Task: estimate the PBEsol, with HSE06's band energies result for realgar (tetraarsenic tetrasulfide) [P2_1/c, no. 14].
Answer: acoustic phonons' share of the holes' resistance, to the nearest 5% 5 %, momentum relaxation time of holes 16 fs, hole mobility from full matrix elements, along the best axis 27 cm²/(V s), size of the Seebeck coefficient with 10¹⁸ holes per cm³, by that model 530 μV/K, holes' density-of-states mass on HSE06's bands 1.83 mₑ and weighted hole mobility, the mobility times the density-of-states mass to the power 3/2 54 cm²/(V s)